First-principles data

Calculations on TlCl [Pm3̄m] with HSEsol yield a unit cell volume (2 atoms) of 54.20 Å³.

Calculations on SnGeF₄ [P2₁] with r2SCAN+rVV10 yield a conventional cell volume of 191.6 Å³, a number of formula units Z of 2 and a volume per atom of 15.97 Å³.

Calculations on RuNiGeSi [P21] with GGA-PBE yield a cell volume of 105.1 Å³, a number of formula units Z of 2 and a volume per atom of 13.13 Å³.

Calculations on Ru₅CoZr₂B₂ [P4/mbm] with r²SCAN yield a volume of the unit cell (20 atoms) of 263.4 Å³.

With r2SCAN+rVV10, we obtain for Ga₂FeTe₄ [I4̄] a unit cell volume of 421.3 Å³, a number of atoms in the cell of 14 and a volume per atom of 30.09 Å³.

With r2SCAN+rVV10, we obtain for IrNb₂Te₆ [P3̄1m] a volume of the conventional unit cell of 249.7 Å³ and a number of atoms in the cell of 9.

Calculations on Zn₂WZr₅ [I4/mmm] with PET-OMAD-S (machine-learned potential) yield a unit-cell volume (Z = 2) of 302.5 Å³.

Calculations on Bi₂SO₆ [C2/c] with GGA-PBEsol yield a unit cell volume (36 atoms) of 466.4 Å³.

Calculations on ZrV2C2 [Immm] with r²SCAN yield a conventional cell volume of 123.2 Å³ and a number of formula units Z of 2.

Calculations on CoAsTe [P2₁3] with HSE yield a conventional cell volume of 212.2 Å³ and a number of formula units Z of 4.

Calculations on Ca₂BaPSb [P4mm] with r²SCAN yield a unit cell volume of 192.1 Å³ and a number of atoms in the cell of 5.

Calculations on BeSr₂Sb₂ [Ibam] with r2SCAN+rVV10 yield a volume of the conventional unit cell (Z = 4) of 594.4 Å³.

Calculations on Ti2I3Cl3 [Amm2] with r2SCAN+U+rVV10 yield a conventional cell volume of 508.0 Å³, a number of formula units Z of 2 and a volume per atom of 31.75 Å³.

Calculations on SnNi₂Sc₂ [Immm] with r²SCAN yield a unit cell volume of 171.1 Å³ and a number of atoms in the cell of 10.

Calculations on Ag₃Pd₂La [P6/mmm] with HSE yield a unit cell volume (6 atoms) of 120.8 Å³.

With PET-OMat-S (machine-learned potential), we obtain for HfVC [Fmmm] a volume of the conventional unit cell (24 atoms) of 296.6 Å³.